| Formula | Symmetry | Case | Method | Result |
|---|---|---|---|---|
| tetragonal BPSe<sub>4</sub> | I-4 | - | r²SCAN | C<sub>11</sub> 62.7 GPa; C<sub>12</sub> -0.1 GPa; C<sub>13</sub> 29.1 GPa; C<sub>33</sub> 56.3 GPa; C<sub>44</sub> 36.2 GPa; C<sub>66</sub> 16.6 GPa |
| rhombohedral BaBr<sub>6</sub>Pu | R-3 | - | HSE | calculated lowest direct bandgap 2.11 eV |
| orthorhombic CCaGeRu<sub>2</sub> | Cmcm | (001) facet, CaGe-terminated, with Ru beneath | r²SCAN | workfunction 3.05 eV |
| rhombohedral CdO<sub>2</sub>Sr | R-3m | - | PET-OMAD-S (machine-learned potential) | incompressibility 108 GPa |
| tetragonal Al<sub>2</sub>AuNi | P4/mmm | - | r²SCAN | (ρλ)_max (worst transport axis) 12.0 ×10⁻¹⁶ Ω m² |
| tetragonal Pt<sub>2</sub>SrZr<sub>2</sub> | I4/mmm | - | r²SCAN | mean atomic volume 23.8 Å3/atom |
| rhombohedral Ag<sub>9</sub>BaSr<sub>2</sub> | R-3m | - | r²SCAN | ratio of absorption cross-section to particle volume for a small sphere suspended in water at wavelengths of 400 to 700 nm 49 μm²/μm³; ratio of absorption cross-section to particle volume for a small sphere suspended in water at wavelengths of 700 to 1350 nm 3.5 μm²/μm³ |
| SrWO<sub>4</sub>(001)/SiGe(110) | - | - | r2SCAN+rVV10 | work of separation (WoS) 0.821 J m-2; shortest interatomic distance across the interface 1.75 angstrom; potential step due to the interface dipole -1.27 eV |
| tetragonal K<sub>2</sub>NpO<sub>6</sub>Pt | I4/mmm | - | r²SCAN | intraband plasma frequency 1.30 eV; rms Fermi velocity ⟨v_F²⟩^(1/2) 1.45 ×10⁵ m/s; bulk resistivity × electron mean free path 56.0 ×10⁻¹⁶ Ω m²; lowest Drude plasma frequency 0.25 eV; largest intraband plasma frequency 1.59 eV; resistivity × MFP along the best axis 38.8 ×10⁻¹⁶ Ω m² |
| monoclinic As<sub>2</sub>BaP | C2/m | - | HSE06 + spin-orbit coupling | intrinsic thermopower at 600 K with a scattering rate proportional to the density of states -386 μV/K; intrinsic thermopower at 900 K with a scattering rate proportional to the density of states -341 μV/K |
| orthorhombic AlAs<sub>2</sub>In<sub>3</sub>Sb<sub>2</sub> | Amm2 | at the lattice parameters of In<sub>3</sub>AlP<sub>2</sub>Sb<sub>2</sub> | r²SCAN | calculated minimum direct energy gap 0.392 eV |
| monoclinic AlO<sub>4</sub>Ta | C2/m | - | r²SCAN | upper limit of the phonon spectrum 1054 cm⁻¹; highest long-wavelength LO phonon frequency ω<sub>LO</sub> 1054 cm⁻¹; average phonon frequency ⟨ω⟩ 432 cm⁻¹; Debye temperature θ<sub>D</sub> from the average phonon frequency 829 K; largest frequency gap in the phonon band structure 13 cm⁻¹; zero-point energy (ZPE) 80.4 meV/atom |